When rhombohedral Co2Ge3Te3 (R-3, rhombohedral) (temperature: 600, bands: hse06, doping: 21) is calculated with r²SCAN's bands fitted to HSE06's (with spin-orbit coupling), the HSE06+SOC band gap of the bands used (negative for band overlap) is 0.77 eV.
When ZnInAlGeN4 (I-4) (temperature: 600, bands: hse06, doping: 21) is calculated with r²SCAN's bands fitted to HSE06's (with spin-orbit coupling), the HSE06+SOC band gap of the bands used (negative for band overlap) is 2.82 eV.